formula & symmetry & theory & remark & result \\
\hline
K1 La1 O6 Ti2 & No. 12 & DFT-r2SCAN & - & unit cell volume (Z = 2) 338.1 Å³ \\
Te2 Zr1 & No. 166 & r2SCAN+D3(BJ)-ATM+SOC & - & unit cell volume (hexagonal axes, 9 atoms) 289.2 Å³ \\
Co3 Ge4 Pd1 & No. 6 & DFT-PBEsol & - & unit cell volume (8 atoms) 107.8 Å³ \\
Hf1 O6 Sn1 Sr2 & No. 123 & DFT-PBE & - & unit cell volume 140.4 Å³; number of atoms in the cell 10; volume per atom 14.04 Å³ \\
Al2 As1 Ga1 P2 & No. 156 & DFT-PBE & - & unit cell volume (6 atoms) 130.5 Å³ \\
Ni1 O3 Sr1 & No. 166 & DFT-PBEsol & - & unit cell volume (hexagonal axes, Z = 3) 162.1 Å³; volume per atom 10.80 Å³ \\
Cd3 Mg2 S4 Te1 & No. 1 & DFT-r2SCAN & - & unit cell volume (10 atoms) 259.7 Å³; volume per atom 25.97 Å³ \\
Se3 Si1 & No. 14 & r2SCAN+rVV10 & - & unit cell volume (Z = 4) 468.0 Å³ \\
Ga4 S4 Sn1 & No. 205 & HSEsol & - & unit cell volume 1572 Å³; number of atoms in the cell 72 \\
Ba1 Pd2 Sr1 Zn2 & No. 164 & PET-OMAD-S (machine-learned potential) & - & unit cell volume 145.7 Å³; number of formula units Z 1 \\
TiPd2 & I4/mmm & DFT-HSE06 & - & unit cell volume (6 atoms) 90.99 Å³ \\
Al4 Cu2 Fe1 & No. 166 & DFT-r2SCAN & - & unit cell volume (hexagonal axes) 284.5 Å³; number of formula units Z 3; volume per atom 13.55 Å³ \\
CoFe2Se4 & C2/m & vdW-DF2 & doubtful & unit cell volume (14 atoms) 261.6 Å³; volume per atom 18.69 Å³ \\
Ag1 Ca1 Co1 Si2 & No. 119 & SevenNet-0 (machine-learned potential) & - & unit cell volume 174.1 Å³; number of formula units Z 2; volume per atom 17.41 Å³ \\
In4 S3 Te1 & No. 6 & DFT-PBEsol & - & unit cell volume 202.1 Å³; number of formula units Z 1 \\
O4 Si1 Sn1 & No. 14 & TPSS & - & unit cell volume 119.2 Å³; number of formula units Z 2; volume per atom 9.938 Å³ \\
CsN3 & R-3m & DFT-HSE06 & - & unit cell volume (hexagonal axes) 338.1 Å³; number of atoms in the cell 12 \\
Hf1 N5 Nb4 & No. 71 & CHGNet 0.3.0 (machine-learned potential) & - & unit cell volume (Z = 2) 223.0 Å³ \\
rock-salt AgCl & Fm-3m & DFT-PBEsol & - & unit cell volume (Z = 4) 161.4 Å³ \\
As1 Bi3 Zn6 & No. 166 & DFT-PBEsol & - & unit cell volume (hexagonal axes) 737.6 Å³; number of atoms in the cell 30 \\
O4 Sn1 Zr1 & No. 13 & r2SCAN+rVV10 & - & unit cell volume (Z = 2) 145.3 Å³; volume per atom 12.11 Å³ \\
Hg1 Mn4 O12 V3 & No. 148 & PBE+U & - & unit cell volume (hexagonal axes) 651.6 Å³; number of formula units Z 3 \\
Ba1 F4 Zn1 & No. 166 & DFT-PBE & - & unit cell volume (hexagonal axes, 18 atoms) 283.9 Å³ \\
Mo1 N2 W1 & No. 25 & PET-OMat-S (machine-learned potential) & - & unit cell volume 41.05 Å³; number of formula units Z 1 \\
Al1 B2 N2 P1 & No. 156 & LAK & - & unit cell volume (Z = 1) 58.14 Å³; volume per atom 9.689 Å³ \\
Ag1 Cl6 Ge2 Li1 & No. 205 & DFT-r2SCAN & - & unit cell volume (40 atoms) 1007 Å³ \\
In2 La1 Nd1 O2 & No. 74 & SevenNet-0 (machine-learned potential) & - & unit cell volume 557.2 Å³; number of formula units Z 4 \\
Br6 Mg1 Zr2 & No. 164 & r2SCAN+rVV10 & - & unit cell volume (Z = 1) 226.9 Å³ \\
S4 Se4 Sn3 Ta1 & No. 6 & rVV10 & - & unit cell volume (12 atoms) 304.4 Å³; volume per atom 25.36 Å³ \\
In4N3As & Amm2 & DFT-PBE & - & unit cell volume 305.3 Å³; number of atoms in the cell 16; volume per atom 19.08 Å³ \\
S3 Se3 Zr2 & No. 6 & r2SCAN+rVV10 & - & unit cell volume 183.3 Å³; number of atoms in the cell 8; volume per atom 22.91 Å³ \\
Ge1 Mn1 Pu1 & No. 31 & DFT-r2SCAN & - & unit cell volume 241.4 Å³; number of atoms in the cell 12; volume per atom 20.12 Å³ \\